Computed values

1. LaSc3Co4Ge2Si2 (I4mm): r2SCAN+SOC unit cell volume (24 atoms) 407.3 Å³
2. Li2ZnW2N4 (No. 156): r2SCAN meta-GGA unit cell volume 86.13 Å³, number of atoms in the cell 9